Calculated properties

r²SCAN+rVV10 gives the rubidium plutonium telluride RbPuTe₂ [#194] a Pu magnetic moment of 4.97 μB and a Te magnetic moment of -0.08 μB.